Calculated properties

Compound & Space group & System & Functional & Remark & Result \\
\hline
cubic K$_2$Se(111) with a cubic Li$_2$Te(111) overlayer & - & - & r2SCAN+rVV10 with HSE06 band edges & - & valence band offset ΔE$_v$ (positive if lower in the substrate) 0.59 eV; conduction band offset ΔE$_c$ (positive if lower in the substrate) 0.55 eV \\
LiTaO2 & P63/mmc & O vacancy & DD-RSH-CAM & - & (0/-) thermodynamic transition level above the valence band edge 2.18 eV; (0/-) thermodynamic transition level below the conduction band edge 0.78 eV; (-/2-) thermodynamic transition level above the valence band edge 2.67 eV; (-/2-) thermodynamic transition level below the conduction band edge 0.28 eV \\
C$_{11}$H$_9$CuIN$_3$O & P$\bar{1}$ & - & r2SCAN + SOC & The undoped crystal's own electrons and holes change the coefficient by 10 μV/K or more up to 10¹⁹ per cm³ at 900 K, and the second set's often at heavier doping and lower temperature too. Those values, of which some even have their sign reversed, hang on the gap, and on giving electrons and holes the same relaxation time. r2SCAN usually makes a gap too narrow. HSE06 gives these bands a gap of 2.62 eV; The holes are so heavy that they may hop rather than move in bands, which the calculation assumes & undoped Seebeck coefficient at 900 K -785 μV K⁻¹ \\
Nb2Rh3In2 & R-3m & - & r2SCAN meta-GGA & - & electronic DOS at the Fermi energy 0.32 per eV per atom \\
Y$_2$VO$_4$(PO$_4$) & I$\bar{4}$m2 & hole transport & HSE06 + SOC & - & maximum power factor divided by relaxation time at room temperature 11 ×10¹⁰ W/(m K² s); maximum power factor divided by relaxation time at 600 K 26 ×10¹⁰ W/(m K² s); maximum power factor divided by relaxation time at 900 K 36 ×10¹⁰ W/(m K² s) \\
melt-quenched amorphous O$_{0.7143}$Ta$_{0.2857}$ & - & point defect Al$_\text{Ta}$, site-to-site average & r2SCAN meta-GGA & the same calculation in HSE06 failed its lab check; a learned potential made the glass & (0/-) thermodynamic transition level above the valence band edge 1.16 eV; (-/2-) thermodynamic transition level above the valence band edge 0.58 eV; (0/2-) thermodynamic transition level above the valence band edge 0.87 eV \\
Ba$_3$Co(CN)$_3$ & P6$_3$/m & - & r2SCAN meta-GGA & - & effective longitudinal optical phonon frequency 35 meV \\
Ta$_2$WTiC$_4$ & I$\bar{4}$m2 & - & r2SCAN+SOC & doubtful: it includes the strain energy of another functional's geometry & heat of formation -0.63 eV/atom \\
Cr$_2$GeN & P6$_3$/mmc & using the Ti$_2$GeN cell parameters & PBEsol+DMFT & - & maximum long-time d-shell magnetic moment in the paramagnetic phase 2.760 μB; max. instantaneous d moment 3.179 μB \\
Zr$_3$Fe$_2$Si$_3$ & Cmcm & - & r2SCAN+SOC & - & N(E) within ~0.4 eV of E$_F$ 0.761 states/eV per atom \\
RbYNiS₃ & P2₁/m & - & r2SCAN+rVV10 shifted to the HSE06 gap & - & computed absorption onset energy minus bandgap 0.19 eV; direct absorption edge (α = 10 μm⁻¹) 2.30 eV; coefficient of direct absorption for 589 nm light 3.8 per μm; η$_{max}$ of an ideal 0.5 μm thick solar cell (direct transitions only) 19.9 % \\
VWSe2S2 & P-6m2 & at 300 K & r2SCAN+rVV10 & - & frequency below which phonons contribute 50% of κ$_L$ in 100 nm grains 100 cm^-1; frequency below which phonons contribute 90% of κ$_L$ in 100 nm grains 146 cm^-1 \\
Sc$_4$Rh$_2$Zn & R$\bar{3}$m & - & r2SCAN meta-GGA & - & mean Bader effective charge Q$_B$ of Sc 1.47 e; mean Bader effective charge Q$_B$ of Rh -2.47 e; mean Bader effective charge Q$_B$ of Zn -0.94 e \\
Sr$_2$PtCu$_3$Ge$_4$ & P$\bar{4}$m2 & - & r2SCAN meta-GGA & - & wavelength of the reflectance dip 440 nm; dip reflectance 30 % \\
LuCuO$_2$ & P6$_3$/mmc & - & HSE06 hybrid DFT & - & computed bandgap energy 3.85 eV \\
NbCu$_3$ & Fm$\bar{3}$m & - & MACE-MPA-0 (machine-learned potential) & - & shear modulus (VRH average) 44.39 GPa; Hill-averaged Young's modulus 122.8 GPa; elastic stiffness coefficient c$_{11}$ 190.6 GPa; elastic stiffness coefficient c$_{12}$ 167.6 GPa; elastic stiffness coefficient c$_{44}$ 99.46 GPa; Hill-averaged Poisson ratio 0.383 \\